{"formula": "HfPd2Ti2", "sg": "I4/mmm", "xc": "r2SCAN", "mean Bader charge (Hf) [e]": 1.35, "mean Bader charge (Pd) [e]": -1.40}
{"formula": "Ba2HfO4", "sg": "I4/mmm", "xc": "r2SCAN", "mean Bader charge (Ba) [e]": 1.54, "mean Bader charge (Hf) [e]": 2.65, "mean Bader charge (O) [e]": -1.43}
{"formula": "ordered Ta0.75Nb0.25Mn", "sg": "Pmmm", "xc": "r2SCAN", "mean Bader charge (Ta) [e]": 0.72, "mean Bader charge (Nb) [e]": 0.79, "mean Bader charge (Mn) [e]": -0.74}
{"formula": "CaLa3S4", "sg": "Cmmm", "xc": "r2SCAN", "mean Bader charge (Ca) [e]": 1.47, "mean Bader charge (La) [e]": 1.60, "mean Bader charge (S) [e]": -1.57}